PET-OMat-S (machine-learned potential) run on Ga2AlP3 (space group I-4m2) finished: lowest optical phonon at the zone centre (negative if imaginary) = 96.33 cm⁻¹, mean lattice thermal conductivity at 300 K = 41.13 W/(m K), lattice thermal conductivity across the c axis at 300 K = 44.88 W/(m K), mean lattice thermal conductivity at 300 K with a single isotope of each element = 42.28 W/(m K)
PET-OMat-S+D3(BJ) (machine-learned potential) run on 2H-SnS2 (space group P-3m1), +1% biaxial strain in the (0001) plane, other dimensions held finished: lowest optical phonon at the zone centre (negative if imaginary) = 196.4 cm⁻¹
GGA-PBEsol run on InAl2As2Sb (space group I-4m2) finished: lowest optical phonon at the zone centre (negative if imaginary) = 57.50 cm⁻¹
GGA-PBEsol run on LaLiGe (space group P63mc) finished: lowest optical phonon at the zone centre (negative if imaginary) = 75.87 cm⁻¹